First-principles data

Crystal & Symmetry & Theory & Formation energy [eV per atom] \\
\hline
AlCo2Ag & P4/mmm & DFT (PBEsol) & 0.05 \\